Computed values

compound	symmetry	functional	result
GaLa4Mg2N2Tl	I4/mmm, tetragonal	DFT (PBEsol)	unit cell volume (20 atoms) 452.6 Å³
silicon phosphide	P-3m1, trigonal	rVV10	unit cell volume (4 atoms) 84.18 Å³
Sc6Zn3Al	P21/m	r2SCAN meta-GGA	unit cell volume 398.0 Å³; number of formula units Z 2
InLi2Tm	Fm-3m, cubic	MACE-MPA-0 (machine-learned potential)	unit cell volume (16 atoms) 315.4 Å³
CaSnZn	Pnma, orthorhombic	MACE-MPA-0 (machine-learned potential)	unit cell volume (12 atoms) 289.6 Å³
Br2O6V2Zr	P-3m1, trigonal	r2SCAN meta-GGA	unit cell volume 206.4 Å³; number of atoms in the cell 11
potassium niobium oxide	R-3, rhombohedral	DFT (PBEsol)	unit cell volume (hexagonal axes, Z = 6) 450.7 Å³; volume per atom 15.02 Å³
CuRh2	P-3m1, trigonal	DFT-LDA	unit cell volume 38.00 Å³; number of atoms in the cell 3; volume per atom 12.67 Å³
zinc(II) selenide	P6_3/mmc, hexagonal	r2SCAN+D3(BJ)	unit cell volume (Z = 2) 74.49 Å³; volume per atom 18.62 Å³
Sr2HfZrO6	P4/mmm	DFT (PBE)	unit cell volume 143.4 Å³; number of atoms in the cell 10
Cu4InSc	F-43m, cubic	r2SCAN meta-GGA	unit cell volume (24 atoms) 345.1 Å³
bismuth selenoiodide	Pnma, orthorhombic	MS2	unit cell volume (12 atoms) 407.2 Å³
Al4CuNi5	P4/mmm, tetragonal	DFT (PBEsol)	unit cell volume (10 atoms) 115.3 Å³
β-NiZn	Pm-3m	PET-OMat-S (machine-learned potential)	unit cell volume (Z = 1) 24.04 Å³
IrLuOSe2	P-3m1, trigonal	vdW-DF-cx	unit cell volume (Z = 2) 180.2 Å³
As2Ga2In3P3	Imm2, orthorhombic	PET-MAD-S 1.6 (machine-learned potential)	unit cell volume (20 atoms) 488.5 Å³; volume per atom 24.43 Å³
Al3CoRu2	P-3m1, trigonal	MACE-MPA-0 (machine-learned potential)	unit cell volume 77.94 Å³; number of formula units Z 1
ErSCl	Pmmn	DFT (PBE)	unit cell volume 182.4 Å³; number of formula units Z 2
CFO3Tl3	P6_3/m, hexagonal	r2SCAN meta-GGA	unit cell volume (Z = 2) 294.1 Å³; volume per atom 18.38 Å³
F6InNb	R-3m, rhombohedral	r2SCAN meta-GGA	unit cell volume (hexagonal axes) 403.7 Å³; number of atoms in the cell 24
B2Ca2MgRh5	P4/mbm, tetragonal	r2SCAN meta-GGA	unit cell volume 287.0 Å³; number of atoms in the cell 20
Li4Cl3F	Pm-3m	DFT (PBEsol)	unit cell volume (8 atoms) 118.1 Å³; volume per atom 14.77 Å³
NbTcTi2	Fm-3m, cubic	r2SCAN meta-GGA	unit cell volume 256.0 Å³; number of formula units Z 4
villiaumite (sodium fluoride)	-	DFT-LDA	unit cell volume 92.02 Å³; number of formula units Z 4